r2SCAN with spin-orbit coupling predicts that monoclinic Cs$_{4}$Ba$_{3}$Bi(CO$_{3}$)$_{4}$SeF$_{3}$ (Pm, monoclinic) has an E$_{g}$ (r2SCAN+SOC) of 0.43 eV.